monoclinic Mn4CaO6 in P2_1; r²SCAN+U and HSE06; second-order elastic constant C46 -6.1 GPa
orthorhombic AuLaBaTeSe2 in Cmcm; r²SCAN+rVV10 (remark: elastically unstable); second-order elastic constant C11 96.6 GPa; second-order elastic constant C12 32.2 GPa; second-order elastic constant C13 13.8 GPa; second-order elastic constant C22 52.1 GPa; second-order elastic constant C23 22.7 GPa; second-order elastic constant C33 71.0 GPa
orthorhombic Zn2Er in Imma; DFT (r2SCAN); second-order elastic constant C44 45.9 GPa; second-order elastic constant C55 63.4 GPa; second-order elastic constant C66 43.8 GPa
tetragonal Mn2LaSi2B in P4/mmm; DFT (r2SCAN); second-order elastic constant C11 246 GPa; second-order elastic constant C12 46.1 GPa; second-order elastic constant C13 45.1 GPa; second-order elastic constant C33 230 GPa; second-order elastic constant C44 81.1 GPa; second-order elastic constant C66 82.8 GPa
monoclinic AuMnSe4 in P2/m; DFT (r2SCAN); second-order elastic constant C11 53.0 GPa; second-order elastic constant C12 21.8 GPa; second-order elastic constant C13 16.1 GPa; second-order elastic constant C22 117 GPa; second-order elastic constant C23 26.9 GPa; second-order elastic constant C33 50.8 GPa
monoclinic BaMo2O14P3 in Cc; r²SCAN+U; second-order elastic constant C46 -11.4 GPa
Pd6CuZn2 in Fmmm; DFT (r2SCAN); second-order elastic constant C44 93.1 GPa; second-order elastic constant C55 53.1 GPa; second-order elastic constant C66 92.8 GPa
monoclinic C14H9ClN2O2 in P2_1; r²SCAN+rVV10; second-order elastic constant C44 15.1 GPa; second-order elastic constant C55 4.9 GPa; second-order elastic constant C66 4.9 GPa; second-order elastic constant C15 3.4 GPa; second-order elastic constant C25 -3.0 GPa; second-order elastic constant C35 -1.4 GPa
tetragonal MnBa2O3F in P4/nmm; r²SCAN+U; second-order elastic constant C11 149 GPa; second-order elastic constant C12 79.1 GPa; second-order elastic constant C13 65.5 GPa; second-order elastic constant C33 135 GPa; second-order elastic constant C44 34.9 GPa; second-order elastic constant C66 77.5 GPa
tetragonal AuRu3Sc4 in P4/mmm; DFT (r2SCAN); second-order elastic constant C11 224 GPa; second-order elastic constant C12 110 GPa; second-order elastic constant C13 103 GPa; second-order elastic constant C33 221 GPa; second-order elastic constant C44 56.5 GPa; second-order elastic constant C66 66.8 GPa
hexagonal Ta2Hf in P6_3/mmc; DFT (r2SCAN); second-order elastic constant C11 207 GPa; second-order elastic constant C12 150 GPa; second-order elastic constant C13 129 GPa; second-order elastic constant C33 236 GPa; second-order elastic constant C44 25.5 GPa
orthorhombic Ir4MnV3 in Cmmm; DFT (r2SCAN); second-order elastic constant C44 199 GPa; second-order elastic constant C55 151 GPa; second-order elastic constant C66 162 GPa
TiW4Si10 in I4/mmm; DFT (r2SCAN); second-order elastic constant C11 387 GPa; second-order elastic constant C12 133 GPa; second-order elastic constant C13 97.3 GPa; second-order elastic constant C33 496 GPa; second-order elastic constant C44 217 GPa; second-order elastic constant C66 207 GPa
tetragonal ZnTiSc2O in P4/mmm; DFT (r2SCAN); second-order elastic constant C11 217 GPa; second-order elastic constant C12 40.1 GPa; second-order elastic constant C13 91.8 GPa; second-order elastic constant C33 170 GPa; second-order elastic constant C44 74.3 GPa; second-order elastic constant C66 78.2 GPa
triclinic lithium nitridoferrate(II) in P-1; DFT (r2SCAN); second-order elastic constant C11 71.1 GPa; second-order elastic constant C12 44.8 GPa; second-order elastic constant C13 22.8 GPa; second-order elastic constant C22 91.4 GPa; second-order elastic constant C23 33.5 GPa; second-order elastic constant C33 105 GPa
orthorhombic NiYGe2 in Cmcm; DFT (r2SCAN); second-order elastic constant C44 62.5 GPa; second-order elastic constant C55 50.3 GPa; second-order elastic constant C66 49.8 GPa
monoclinic Sc5PS5 in C2/m; DFT (r2SCAN); second-order elastic constant C11 170 GPa; second-order elastic constant C12 34.0 GPa; second-order elastic constant C13 48.7 GPa; second-order elastic constant C22 220 GPa; second-order elastic constant C23 34.0 GPa; second-order elastic constant C33 179 GPa
tetragonal ErSF in P4/nmm; DFT (r2SCAN); second-order elastic constant C11 205 GPa; second-order elastic constant C12 84.0 GPa; second-order elastic constant C13 82.7 GPa; second-order elastic constant C33 188 GPa; second-order elastic constant C44 64.3 GPa; second-order elastic constant C66 88.7 GPa
monoclinic Zn2Cd2TeSe3 in C2; r²SCAN+rVV10; second-order elastic constant C46 0.2 GPa
tetragonal Ga4AuPd3Sr2 in P-4m2; DFT (r2SCAN); second-order elastic constant C11 122 GPa; second-order elastic constant C12 49.6 GPa; second-order elastic constant C13 79.9 GPa; second-order elastic constant C33 105 GPa; second-order elastic constant C44 29.0 GPa; second-order elastic constant C66 9.2 GPa
tetragonal MoTa2 in P4/mmm; DFT (r2SCAN); second-order elastic constant C11 352 GPa; second-order elastic constant C12 158 GPa; second-order elastic constant C13 168 GPa; second-order elastic constant C33 322 GPa; second-order elastic constant C44 52.1 GPa; second-order elastic constant C66 51.9 GPa
monoclinic Y4GePS2 in P2/m; DFT (r2SCAN); second-order elastic constant C46 16.8 GPa
monoclinic V3MgO8 in C2/c; r²SCAN+U; second-order elastic constant C46 0.7 GPa
cubic Mn5ZnS8 in F-43m; DFT (r2SCAN) (remark: elastically unstable); second-order elastic constant C11 72.1 GPa; second-order elastic constant C12 77.1 GPa; second-order elastic constant C44 40.1 GPa